When Sr2HfNbO6 in P4/mmm is calculated with optB88-vdW, the unit-cell volume (Z = 1) is 137.6 Å³.

We ran r2SCAN meta-GGA on CsCl-type LiAg in Pm-3m and found that its unit-cell volume is 31.09 Å³ and its number of atoms in the cell is 2.

We ran r²SCAN+rVV10 on Zn6NbHf in P4/mmm, no. 123 and found that its unit-cell volume is 121.8 Å³, its number of atoms in the cell is 8 and its volume per atom is 15.22 Å³.

We ran PET-OMAD-S (machine-learned potential) on NaCs3Te4 in Immm, no. 71 and found that its unit-cell volume is 741.9 Å³, its number of formula units Z is 2 and its volume per atom is 46.37 Å³.